{"formula": "Ag", "sg": "R-3m", "case": "Au substituting for Ag (site 1 of 2), 3.7% Au", "xc": "AM05", "N(E) within ~0.4 eV of EF [states/eV per atom]": 0.264}
{"formula": "hexagonal MoVS₂Te₂", "sg": "P6̄m2, #187", "case": "chlorine incorporated on the sulfur sublattice (Cl_S), Cl doping level: 25%", "xc": "LAK", "N(E) within ~0.4 eV of EF [states/eV per atom]": 0.441, "spin polarization around the Fermi energy [%]": -8.30, "net magnetic moment of the simulation cell (spin only) [Bohr magnetons]": 3.232, "highest spin moment of any atom [Bohr magnetons]": 0.994}
{"formula": "orthorhombic Hf₂ZrNbO₈", "sg": "Pmm2, #25", "xc": "DFT-PBE", "remark": "doubtful", "N(E) within ~0.4 eV of EF [states/eV per atom]": 0.259}
{"formula": "Al", "sg": "R-3m", "xc": "DFT-r2SCAN", "N(E) within ~0.4 eV of EF [states/eV per atom]": 0.203}
{"formula": "trigonal ordered PtS₀.₄Se₁.₆", "sg": "P3̄m1, #164", "case": "neutral selenium-on-sulfur antisite (SeS), 45 atoms per supercell", "xc": "GFN1-xTB (tight binding)", "N(E) within ~0.4 eV of EF [states/eV per atom]": 0.335}
{"formula": "fcc calcium metal", "xc": "WC", "N(E) within ~0.4 eV of EF [states/eV per atom]": 1.163}
{"formula": "rhombohedral V₂MoB₆", "sg": "R3̄m, #166", "xc": "DFT-PBE", "N(E) within ~0.4 eV of EF [states/eV per atom]": 0.459}
{"formula": "Ga3AsSb2", "sg": "P3m1", "case": "neutral Ga interstitial, 24-atom cell", "xc": "DFT-PBEsol", "N(E) within ~0.4 eV of EF [states/eV per atom]": 0.131}
{"formula": "Ba2CaPbO", "sg": "P4/mmm", "xc": "MS2", "N(E) within ~0.4 eV of EF [states/eV per atom]": 0.227}
{"formula": "HfTiBN", "sg": "R3m", "xc": "DFT-PBE", "N(E) within ~0.4 eV of EF [states/eV per atom]": 0.247}
{"formula": "rock-salt TiN", "sg": "Fm-3m", "xc": "DFT (LDA)", "N(E) within ~0.4 eV of EF [states/eV per atom]": 0.404}
{"formula": "tetragonal BaIr₂P₂", "sg": "I4/mmm, #139", "case": "rubidium incorporated on the barium sublattice (RbBa), 1/5 substitution", "xc": "r²SCAN+rVV10", "N(E) within ~0.4 eV of EF [states/eV per atom]": 0.401}